Simulation summary

With DFT-HSE06, we obtain for the Te-vacancy pair (Te_As–V_Ga) in ZB GaAs (remark: v_Ga can rearrange into a lower defect) an E_b (isolated defects minus complex) for E_F at the VBM of 0.71 eV, an E_b (isolated defects minus complex) for E_F at midgap of 1.41 eV, an E_b (isolated defects minus complex) for E_F at the CBM of 1.43 eV and an E_b (isolated defects minus complex) for neutral pair from neutral constituents of 2.06 eV. With DFT-HSE06, we obtain for the Mg-Li pair (Mg_Si–Li_i) in α-quartz SiO2 (remark: the host may rearrange around Li_i(-1)) an E_b (isolated defects minus complex) for E_F at the CBM of 0.71 eV. Calculations on Zr on Y's site next to interstitial H in cubic Y2O3 (Ia-3) with PBE0 yield an E_b (isolated defects minus complex) for Zr_Y (q = +1) + H_i (q = +1) ⇌ (Zr_Y–H_i) (q = +2) of -0.26 eV, an E_b (isolated defects minus complex) for Zr_Y (q = +1) + H_i (q = -1) ⇌ (Zr_Y–H_i) (q = 0) of 0.30 eV, an E_b (isolated defects minus complex) for Zr_Y (q = 0) + H_i (q = -1) ⇌ (Zr_Y–H_i) (q = -1) of 0.14 eV and an E_b (isolated defects minus complex) for Zr_Y (q = -1) + H_i (q = -1) ⇌ (Zr_Y–H_i) (q = -2) of -0.05 eV. Calculations on the N-Ti pair (N_O–Ti_Ga) in monoclinic Ga2O3 with PBE0 yield an E_b (isolated defects minus complex) for N_O (q = +1) + Ti_Ga (q = +1) ⇌ (N_O–Ti_Ga) (q = +2) of -0.40 eV, an E_b (isolated defects minus complex) for N_O (q = 0) + Ti_Ga (q = +1) ⇌ (N_O–Ti_Ga) (q = +1) of -0.17 eV and an E_b (isolated defects minus complex) for N_O (q = -1) + Ti_Ga (q = +1) ⇌ (N_O–Ti_Ga) (q = 0) of 0.56 eV. With DFT-r2SCAN, we obtain for the Ga-Zr pair (Ga_Al–Zr_Al) in wurtzite AlN (P63mc) an E_b (isolated defects minus complex) for Ga_Al (q = 0) + Zr_Al (q = +1) ⇌ (Ga_Al–Zr_Al) (q = +1) of 0.02 eV, an E_b (isolated defects minus complex) for Ga_Al (q = 0) + Zr_Al (q = 0) ⇌ (Ga_Al–Zr_Al) (q = 0) of 0.00 eV and an E_b (isolated defects minus complex) for Ga_Al (q = 0) + Zr_Al (q = -1) ⇌ (Ga_Al–Zr_Al) (q = -1) of 0.02 eV. Calculations on the C-Mg pair (C_Al–Mg_Al) in α-Al2O3 with DFT-HSE06 (remark: C_Al–Mg_Al(-4) has rearranged away from the named sites; the host may rearrange around C_Al–Mg_Al(-4); C_Al–Mg_Al(-4) may not be converged; the host may rearrange around C_Al(-3)) yield an E_b (isolated defects minus complex) for C_Al (q = -3) + Mg_Al (q = -1) ⇌ (C_Al–Mg_Al) (q = -4) of -0.78 eV. Calculations on the Al-Sc pair (Al_Zr–Sc_Hf) in ordered Hf0.5Zr0.5O2 (Pc) (an ordered alloy) with PBE0 (remark: Al_Zr–Sc_Hf(+2) can rearrange into a lower defect; the host may rearrange around Al_Zr–Sc_Hf(+2); Al_Zr–Sc_Hf can rearrange into a lower defect; the host may rearrange around Al_Zr(+1); the host may rearrange around Sc_Hf(+1)) yield an E_b (isolated defects minus complex) for Al_Zr (q = +1) + Sc_Hf (q = +1) ⇌ (Al_Zr–Sc_Hf) (q = +2) of 1.05 eV. Calculations on the Ca-F pair (Ca_Zr–F_i) in m-ZrO2 with DFT-HSE06 (remark: Ca_Zr–F_i(-1) can rearrange into a lower defect; the host may rearrange around Ca_Zr–F_i(-1); Ca_Zr–F_i can rearrange into a lower defect; the host may rearrange around Ca_Zr(0); F_i(+1) can rearrange into a lower defect; F_i can rearrange into a lower defect) yield an E_b (isolated defects minus complex) for Fermi level at the host's own trapped hole's level of 0.33 eV. With DFT-r2SCAN, we obtain for the B-N pair (B_Si–N_O) in zircon-type HfSiO4 (remark: B_Si–N_O(+1) has rearranged away from the named sites) an E_b (isolated defects minus complex) for B_Si (q = 0) + N_O (q = +1) ⇌ (B_Si–N_O) (q = +1) of 2.52 eV. Calculations on the Al-La pair (Al_Si–La_Zr) in ZrSiO4 (I41/amd) with PBE0 (remark: the host may rearrange around Al_Si–La_Zr(+1)) yield an E_b (isolated defects minus complex) for Al_Si (q = +1) + La_Zr (q = 0) ⇌ (Al_Si–La_Zr) (q = +1) of 0.64 eV. With DFT-HSE06, we obtain for Si on Sc's site next to Si on Sc's site in cubic Sc2O3 (Ia-3) (remark: some electrons of Si_Sc–Si_Sc(-4) may be the host's own) an E_b (isolated defects minus complex) for Si_Sc (q = -1) + Si_Sc (q = -1) + 2 e⁻ ⇌ (Si_Sc–Si_Sc) (q = -4) of 1.19 eV. Calculations on Ta on Sn's site next to a vacancy of Sn in rutile SnO2 (P42/mnm) with DFT-r2SCAN (remark: Ta_Sn–v_Sn can rearrange into a lower defect; v_Sn can rearrange into a lower defect) yield an E_b (isolated defects minus complex) for Ta_Sn (q = +1) + V_Sn (q = -3) ⇌ (Ta_Sn–V_Sn) (q = -2) of 2.66 eV. With DFT-HSE06, we obtain for the C-Mo pair (C_O–Mo_In) in bixbyite In2O3 (Ia-3) (remark: a level of C_O–Mo_In may be missing) an E_b (isolated defects minus complex) for E_F at the CBM of 2.01 eV and an E_b (isolated defects minus complex) for neutral pair from neutral constituents of 2.01 eV. Calculations on the B-Ga pair (B_Ga–Ga_i) in α-GaN with DFT-HSE06 (remark: B_Ga–Ga_i(+3) has rearranged away from the named sites) yield an E_b (isolated defects minus complex) for E_F at the VBM of 3.27 eV and an E_b (isolated defects minus complex) for E_F at midgap of 3.31 eV. Calculations on the Al-F pair (Al_Si–F_C) in 4H-SiC with DFT-r2SCAN yield an E_b (isolated defects minus complex) for Al_Si (q = -1) + F_C (q = +3) ⇌ (Al_Si–F_C) (q = +2) of 2.16 eV and an E_b (isolated defects minus complex) for Al_Si (q = -1) + F_C (q = +1) ⇌ (Al_Si–F_C) (q = 0) of 1.45 eV. With PBE0, we obtain for the Zr-Cu pair (Zr_Hf–Cu_i) in baddeleyite-type HfO2 an E_b (isolated defects minus complex) for Zr_Hf (q = 0) + Cu_i (q = +3) ⇌ (Zr_Hf–Cu_i) (q = +3) of 0.07 eV, an E_b (isolated defects minus complex) for Zr_Hf (q = 0) + Cu_i (q = +2) ⇌ (Zr_Hf–Cu_i) (q = +2) of 0.02 eV, an E_b (isolated defects minus complex) for Zr_Hf (q = 0) + Cu_i (q = +1) ⇌ (Zr_Hf–Cu_i) (q = +1) of 0.02 eV and an E_b (isolated defects minus complex) for Zr_Hf (q = 0) + Cu_i (q = -1) ⇌ (Zr_Hf–Cu_i) (q = -1) of 0.20 eV. With DFT-HSE06, we obtain for the Ga-S pair (Ga_Zn–S_O) in B4 ZnO an E_b (isolated defects minus complex) for E_F at midgap of -0.18 eV, an E_b (isolated defects minus complex) for E_F at the CBM of -0.18 eV and an E_b (isolated defects minus complex) for neutral pair from neutral constituents of -0.18 eV. Calculations on the Bi-Ni pair (Bi_Si–Ni_i) in diamond cubic Si (Fd-3m) with DFT-HSE06 yield an E_b (isolated defects minus complex) for E_F at the VBM of -0.20 eV, an E_b (isolated defects minus complex) for E_F at midgap of -0.20 eV, an E_b (isolated defects minus complex) for E_F at the CBM of -0.14 eV and an E_b (isolated defects minus complex) for neutral pair from neutral constituents of -0.14 eV. With DFT-HSE06, we obtain for C on N's site next to Hf on Si's site in β-Si3N4 (P63/m) an E_b (isolated defects minus complex) for E_F at the VBM of -0.42 eV, an E_b (isolated defects minus complex) for E_F at midgap of -0.30 eV and an E_b (isolated defects minus complex) for neutral pair from neutral constituents of -0.56 eV. With DFT-HSE06, we obtain for Hf on Ge's site next to a vacancy of O in alpha-quartz GeO2 (P3121) an E_b (isolated defects minus complex) for Fermi level at the host's own trapped hole's level of 0.88 eV, an E_b (isolated defects minus complex) for E_F at midgap of 0.58 eV, an E_b (isolated defects minus complex) for E_F at the CBM of -0.53 eV and an E_b (isolated defects minus complex) for neutral pair from neutral constituents of -0.53 eV. Calculations on the Li-vacancy pair (Li_Zn–V_Ga) in InGaZnO4 (P2/m) (an ordered alloy) with PBE0 (remark: the host may rearrange around Li_Zn–v_Ga(+1); Li_Zn–v_Ga can rearrange into a lower defect; the host may rearrange around v_Ga(0); v_Ga can rearrange into a lower defect) yield an E_b (isolated defects minus complex) for Li_Zn (q = +1) + V_Ga (q = 0) ⇌ (Li_Zn–V_Ga) (q = +1) of 2.19 eV. Calculations on the N-vacancy pair (N_O–V_La) in rhombohedral perovskite LaAlO3 with PBE0 yield an E_b (isolated defects minus complex) for N_O (q = +3) + V_La (q = 0) ⇌ (N_O–V_La) (q = +3) of 4.14 eV, an E_b (isolated defects minus complex) for N_O (q = +3) + V_La (q = -1) ⇌ (N_O–V_La) (q = +2) of 4.40 eV, an E_b (isolated defects minus complex) for N_O (q = +3) + V_La (q = -2) ⇌ (N_O–V_La) (q = +1) of 3.64 eV, an E_b (isolated defects minus complex) for N_O (q = 0) + V_La (q = -3) ⇌ (N_O–V_La) (q = -3) of 0.27 eV and an E_b (isolated defects minus complex) for N_O (q = -1) + V_La (q = -3) ⇌ (N_O–V_La) (q = -4) of -0.51 eV. With DFT-HSE06, we obtain for the P-O pair (P_Si–O_i) in zinc blende Si0.5Ge0.5 (F-43m) (an ordered alloy) (remark: P_Si–O_i(+1) can rearrange into a lower defect; P_Si(+1) can rearrange into a lower defect) an E_b (isolated defects minus complex) for P_Si (q = +1) + O_i (q = 0) ⇌ (P_Si–O_i) (q = +1) of 0.16 eV. Calculations on the B-B pair (B_Ge–B_Ge) in diamond-cubic Ge with DFT-HSE06 yield an E_b (isolated defects minus complex) for E_F at the VBM of -0.73 eV, an E_b (isolated defects minus complex) for E_F at midgap of -0.73 eV, an E_b (isolated defects minus complex) for E_F at the CBM of -0.73 eV and an E_b (isolated defects minus complex) for neutral pair from neutral constituents of -0.73 eV.